Computed values

crystal & space group & method & result \\
\hline
Pd2Pt5Bi & Pbam & DFT-r2SCAN & average Bader volume per Pd atom 14.5 Å³; average Bader volume per Pt atom 16.9 Å³; average Bader volume per Bi atom 16.6 Å³ \\
MnCr2GeTe6 & R3 & r²SCAN+rVV10 & average Bader volume per Mn atom 12.8 Å³; average Bader volume per Cr atom 12.7 Å³; average Bader volume per Ge atom 18.4 Å³; average Bader volume per Te atom 34.3 Å³ \\
HgAsS$_2$Br & P2$_1$/m & r²SCAN+rVV10 & average Bader volume per Hg atom 23.7 Å³; average Bader volume per As atom 20.6 Å³; average Bader volume per S atom 26.3 Å³; average Bader volume per Br atom 34.2 Å³ \\
ordered BiSb$_{0.5}$As$_{1.5}$ & Pmmn & r²SCAN+rVV10 & average Bader volume per Bi atom 26.3 Å³; average Bader volume per Sb atom 25.0 Å³; average Bader volume per As atom 26.1 Å³ \\
Ca$_2$Co$_2$Ga$_3$ & C2/m & DFT-r2SCAN & average Bader volume per Ca atom 14.6 Å³; average Bader volume per Co atom 18.5 Å³; average Bader volume per Ga atom 21.0 Å³ \\
SrLa & P4/nmm & DFT-r2SCAN & average Bader volume per Sr atom 40.1 Å³; average Bader volume per La atom 53.2 Å³ \\
Ca$_2$Ru$_2$Zn & Immm & DFT-r2SCAN & average Bader volume per Ca atom 14.4 Å³; average Bader volume per Ru atom 27.2 Å³; average Bader volume per Zn atom 19.8 Å³ \\
Y2SbS & R-3m & r²SCAN+rVV10 & average Bader volume per Y atom 16.1 Å³; average Bader volume per Sb atom 39.0 Å³; average Bader volume per S atom 29.0 Å³ \\
Ag2SbCl8 & C2/m & r²SCAN+rVV10 & average Bader volume per Ag atom 19.5 Å³; average Bader volume per Sb atom 12.7 Å³; average Bader volume per Cl atom 28.8 Å³ \\
C15H12N4O2 & P-1 & r²SCAN+rVV10 & average Bader volume per C atom 10.1 Å³; average Bader volume per H atom 5.0 Å³; average Bader volume per O atom 17.6 Å³; average Bader volume per N atom 18.0 Å³ \\
Ca3AuGe3 & C2/m & DFT-r2SCAN & average Bader volume per Ca atom 14.6 Å³; average Bader volume per Au atom 28.4 Å³; average Bader volume per Ge atom 30.1 Å³ \\
orthorhombic distrontium germanide & - & DFT-r2SCAN & average Bader volume per Sr atom 23.4 Å³; average Bader volume per Ge atom 54.2 Å³ \\
MgInGa4 & F-43m & DFT-r2SCAN & average Bader volume per Mg atom 8.1 Å³; average Bader volume per In atom 25.3 Å³; average Bader volume per Ga atom 21.2 Å³ \\
TlGeON & Pca2$_1$ & r²SCAN+rVV10 & average Bader volume per Tl atom 27.4 Å³; average Bader volume per Ge atom 8.4 Å³; average Bader volume per O atom 15.2 Å³; average Bader volume per N atom 14.1 Å³ \\
LaPdCuP2 & I-4m2 & DFT-r2SCAN & average Bader volume per La atom 20.1 Å³; average Bader volume per Pd atom 17.2 Å³; average Bader volume per Cu atom 12.4 Å³; average Bader volume per P atom 17.9 Å³ \\
Rb$_6$ScSe$_4$ & P6$_3$mc & r²SCAN+rVV10 & average Bader volume per Rb atom 33.6 Å³; average Bader volume per Sc atom 12.3 Å³; average Bader volume per Se atom 48.9 Å³ \\
Ti$_4$SnTe$_8$ & F$\bar{4}$3m & r²SCAN+rVV10 & average Bader volume per Ti atom 11.8 Å³; average Bader volume per Sn atom 26.5 Å³; average Bader volume per Te atom 37.3 Å³ \\
Ba$_3$Bi$_2$O$_6$ & P$\bar{1}$ & DFT-r2SCAN & average Bader volume per Ba atom 25.4 Å³; average Bader volume per Bi atom 25.4 Å³; average Bader volume per O atom 17.4 Å³ \\
Co(VO)2(PO4)2 & P21/c & r²SCAN+U & average Bader volume per Co atom 9.2 Å³; average Bader volume per V atom 7.2 Å³; average Bader volume per P atom 2.8 Å³; average Bader volume per O atom 14.1 Å³ \\
Mg$_{16}$Al$_{12}$Si & Cm & DFT-r2SCAN & average Bader volume per Mg atom 8.1 Å³; average Bader volume per Al atom 33.3 Å³; average Bader volume per Si atom 36.6 Å³ \\
RaSr$_2$(PO$_4$)$_2$ & R$\bar{3}$m & DFT-r2SCAN & average Bader volume per Ra atom 24.5 Å³; average Bader volume per Sr atom 16.6 Å³; average Bader volume per P atom 2.8 Å³; average Bader volume per O atom 14.4 Å³ \\
MgFeB$_4$ & Pbam & DFT-r2SCAN & average Bader volume per Mg atom 4.9 Å³; average Bader volume per Fe atom 9.3 Å³; average Bader volume per B atom 9.2 Å³ \\
CsSrMn2Cl8 & P-3 & r²SCAN+U+rVV10 & average Bader volume per Cs atom 38.3 Å³; average Bader volume per Sr atom 18.8 Å³; average Bader volume per Mn atom 13.0 Å³; average Bader volume per Cl atom 33.9 Å³ \\
Ca$_2$Ir$_3$O$_8$ & C2/m & DFT-r2SCAN & average Bader volume per Ca atom 12.6 Å³; average Bader volume per Ir atom 13.1 Å³; average Bader volume per O atom 13.0 Å³ \\